Calculated properties

DFT (r2SCAN) predicts that La4IrPt3 [Pmm2, #25] has a ΔH_f of -1.15 eV/atom.
r2SCAN+U+rVV10 gives Cu(C2SO4F3)2·4H2O [P-1, #2] a ΔH_f of -1.23 eV/atom.
DFT (r2SCAN) predicts that Ba3Ca12Mg [P4/mmm, #123] has a ΔH_f of 0.03 eV/atom.
DFT (r2SCAN) predicts that La4GaSi3 [Pmm2] has a ΔH_f of -0.79 eV/atom.